[r²SCAN] BaF6La in P-1, no. 2: separation of the two highest valence bands in the VBM spin channel = 0.01 eV, energy separation between the spin-up and spin-down valence-band maxima = 0.05 eV
[r²SCAN] Cs2Li2O4Pu in C2/m, no. 12: separation of the two highest valence bands in the VBM spin channel = 0.00 eV